Simulation summary

Compound	Symmetry	Case	Method	Remark	Theoretical energy band gap [eV]
PbAl2S4	I422, tetragonal	-	HSE12s	-	3.05
Y3In5O12	Ia-3d, cubic	-	hybrid DFT (HSE06)	-	3.46
BaCaSnO4	Cmcm, orthorhombic	at the lattice parameters of BaSrSnO4	SCAN0	-	5.20
Na2TiTeO6	R3, rhombohedral	-	hybrid DFT (HSE06)	-	4.48
Rh8GeSb2	Immm, orthorhombic	-	hybrid DFT (HSE06)	-	0.00
AcCuTeO6	P312	-	PBEsol0	-	3.20
pyrochlore Lu2Ge2O7	Fd-3m	-	DD-RSH-CAM with spin-orbit coupling	-	6.66
RbLiDy2O4	Cmcm, orthorhombic	-	hybrid DFT (HSE06)	4f levels left out	5.08